1. Bi3SeS3 in P21/m: r2SCAN+rVV10 mass density 6.76 g/cc
2. SrCa2Ga2As4 in C2/m: DFT-r2SCAN mass density 4.209 g/cc, average nearest-neighbor distance 2.617 Å, lattice constant a 14.11 Å, b-axis length 4.168 Å, unit cell dimension c 10.71 Å, conventional unit cell angle β 130.5 °
3. Co7H in R-3m, rhombohedral: DFT-r2SCAN mass density 8.77 g/cc, atomization energy per atom 4.40 eV/atom, density of states at the Fermi energy 0.53 per eV per atom
4. TlYTe4 in P4/nbm, tetragonal: DFT-r2SCAN mass density 6.57 g/cc, E_hull (compound itself excluded from the hull) 17 meV atom⁻¹, atomization energy per atom 3.37 eV/atom
5. CuSbTeO6 in P-31c: DFT-r2SCAN (remark: elastically unstable) mass density 6.20 g/cc
6. ordered Ga0.75Al0.25N in P-43m, cubic: DFT-r2SCAN mass density 5.45 g/cc, E_hull (compound itself excluded from the hull) 12 meV atom⁻¹, atomization energy per atom 4.79 eV/atom
7. Cd2AsI in Pna2_1, orthorhombic: DFT-r2SCAN mass density 5.20 g/cc, E_hull (compound itself excluded from the hull) -2 meV atom⁻¹, atomization energy per atom 1.97 eV/atom
8. Sn4As3 in R3m, rhombohedral: r2SCAN+rVV10 mass density 6.50 g/cc, E_hull (compound itself excluded from the hull) 76 meV atom⁻¹, atomization energy per atom 3.30 eV/atom, density of states at the Fermi energy 0.32 per eV per atom
9. Sn2CuIn in P4/mmm, tetragonal: DFT-r2SCAN mass density 7.614 g/cc, average nearest-neighbor distance 3.143 Å, lattice constant a 4.602 Å, unit cell dimension c 4.281 Å, Sn-site bond length averaged over the 12 nearest neighbours 3.180 Å
10. melt-quenched amorphous Sn0.43Ga0.34Zn0.23O1.6: r2SCAN+rVV10 (remark: a learned potential made the glass) ρ 5.953 g/cc, elastic modulus 120.026 GPa, avg. CN of cations 5.128, mean bond distance 1.999 Å, formation energy -1.797 eV/atom
11. Ru3Al in Fm-3m, cubic: DFT-r2SCAN mass density 9.852 g/cc, average nearest-neighbor distance 2.624 Å, lattice constant a 6.061 Å, Ru-site bond length averaged over the 8 nearest neighbours 2.624 Å
12. amorphous Fe80B13Si7: DFT-r2SCAN (remark: a learned potential made the glass) ρ 7.22 g/cc